Within HSE06, BaMn3(CO3)4 (R32) is found to have an ε_∞ of 2.89, a refraction index of 1.70, a refractive index anisotropy (Δn) of 0.180, a below-gap reflectance of 0.067 and an electronic part of the polarisability (α_el) of 21.8 Å³ per formula unit.

Within HSE06, strontium magnesium arsenide (Sr2MgAs2) (Cmc2_1, orthorhombic) is found to have an ε_∞ of 7.33, a refraction index of 2.71, a refractive index anisotropy (Δn) of 0.043, a below-gap reflectance of 0.212 and an electronic part of the polarisability (α_el) of 23.1 Å³ per formula unit.

ErTaO4 (C2/c) was studied in HSE06, where its ε_∞ equals 4.11, its refraction index equals 2.03, its refractive index anisotropy (Δn) equals 0.112, its below-gap reflectance equals 0.115 and its electronic part of the polarisability (α_el) equals 8.72 Å³ per formula unit.

Within r2SCAN and HSE06, gadolinium yttrium oxide (GdY3O6) (C2, monoclinic) is found to have an ε_∞ of 3.56, an ε_ion of 9.34, a refraction index of 1.89, a refractive index anisotropy (Δn) of 0.000, a below-gap reflectance of 0.094 and an electronic part of the polarisability (α_el) of 16.6 Å³ per formula unit.

Within HSE06, Ba2CoSi2O7 (C2/c, monoclinic) is found to have an ε_∞ of 2.95, a refraction index of 1.72, a refractive index anisotropy (Δn) of 0.025, a below-gap reflectance of 0.070 and an electronic part of the polarisability (α_el) of 16.9 Å³ per formula unit.

sodium zirconium fluoride (Na5Zr2F13) (C2/m, monoclinic) was studied in r2SCAN, where its ε_∞ equals 2.05, its ε_ion equals 4.57, its refraction index equals 1.43, its refractive index anisotropy (Δn) equals 0.010, its below-gap reflectance equals 0.032 and its electronic part of the polarisability (α_el) equals 16.4 Å³ per formula unit.

calcium gallium oxide (CaGa4O7) (C2/c, monoclinic) was studied in HSE06, where its ε_∞ equals 3.00, its refraction index equals 1.73, its refractive index anisotropy (Δn) equals 0.041, its below-gap reflectance equals 0.072 and its electronic part of the polarisability (α_el) equals 15.5 Å³ per formula unit.

Li4Ba3As4 (Immm) was studied in HSE06, where its ε_∞ equals 8.41, its refraction index equals 2.90, its refractive index anisotropy (Δn) equals 0.067, its below-gap reflectance equals 0.237 and its electronic part of the polarisability (α_el) equals 45.5 Å³ per formula unit.

Within r2SCAN and HSE06, Nb2O2F3 (C2/c, monoclinic) is found to have an ε_∞ of 5.54, an ε_ion of 8.38, a refraction index of 2.35, a refractive index anisotropy (Δn) of 0.640, a below-gap reflectance of 0.163 and an electronic part of the polarisability (α_el) of 13.0 Å³ per formula unit.

barium copper nickel fluoride (Ba2Cu2NiF12) (P-1, triclinic) was studied in HSE06, where its ε_∞ equals 3.28, its refraction index equals 1.81, its refractive index anisotropy (Δn) equals 0.212, its below-gap reflectance equals 0.083 and its electronic part of the polarisability (α_el) equals 23.1 Å³ per formula unit.

BiMg2ZrO6 (R3) was studied in HSE06, where its ε_∞ equals 4.99, its refraction index equals 2.23, its refractive index anisotropy (Δn) equals 0.093, its below-gap reflectance equals 0.145 and its electronic part of the polarisability (α_el) equals 16.4 Å³ per formula unit.

copper molybdenum oxide (Cu3Mo2O9) (P-1, triclinic) was studied in r2SCAN and PBEsol+U, where its ε_∞ equals 4.68, its ε_ion equals 3.43, its refraction index equals 2.16, its refractive index anisotropy (Δn) equals 0.273, its below-gap reflectance equals 0.135 and its electronic part of the polarisability (α_el) equals 24.7 Å³ per formula unit.

Within r2SCAN, LaAg(CO3)2 (C2/c) is found to have an ε_∞ of 3.10, an ε_ion of 6.08, a refraction index of 1.76, a refractive index anisotropy (Δn) of 0.160, a below-gap reflectance of 0.076 and an electronic part of the polarisability (α_el) of 13.5 Å³ per formula unit.

Within HSE06, calcium tin fluoride (Ca3SnF2) (Cmcm, orthorhombic) is found to have an ε_∞ of 8.93, a refraction index of 2.99, a refractive index anisotropy (Δn) of 0.597, a below-gap reflectance of 0.249 and an electronic part of the polarisability (α_el) of 23.8 Å³ per formula unit.

Within r2SCAN, CdBeO2 (I-42d) is found to have an ε_∞ of 4.25, an ε_ion of 7.22, a refraction index of 2.06, a refractive index anisotropy (Δn) of 0.020, a below-gap reflectance of 0.120 and an electronic part of the polarisability (α_el) of 5.14 Å³ per formula unit.

Within HSE06, selenium monosulfide (P1, triclinic) is found to have an ε_∞ of 6.52, a refraction index of 2.55, a refractive index anisotropy (Δn) of 0.821, a below-gap reflectance of 0.191 and an electronic part of the polarisability (α_el) of 7.96 Å³ per formula unit.